Ga₇BN₈ (Cm, No. 8) was studied in r2SCAN, where its net moment equals 0.00 μB/formula unit.
Within r2SCAN, TaRe₂B (Cmcm, No. 63) is found to have a net moment of 0.00 μB/formula unit.